DFT results

FeOCl-type TiNBr was studied in DFT (r2SCAN) (remark: or more), where its electron mass in the heaviest direction equals 50 mₑ and its hole mass in the heaviest direction equals 50 mₑ.

Within r2SCAN+rVV10, I3 Li1 Sn1 in Imm2 (remark: or more) is found to have an electron mass in the heaviest direction of 50 mₑ.

Hg2P2Se6 in R-3 was studied in a calculation of effective masses (r2SCAN on HSE06+D3's structure, without spin-orbit coupling), where its electron mass in the heaviest direction equals 2.86 mₑ.

Within r2SCAN+D4, YGeTe3 in R-3 (remark: or more) is found to have an electron mass in the heaviest direction of 50 mₑ.